r2SCAN+rVV10 gives amorphous Zn0.49Zr0.28Ga0.16Sn0.07O1.43 (remark: a learned potential made the glass) a S_vib(300 K) of 2.55 k_B per atom and a zero-point energy of 63.7 meV/atom.

r2SCAN+rVV10 predicts that amorphous Si0.87Mg0.13OxNy (N/(N+O) = 0.43) (remark: a learned potential made the glass) has a S_vib(300 K) of 1.48 k_B per atom and a zero-point energy of 105 meV/atom.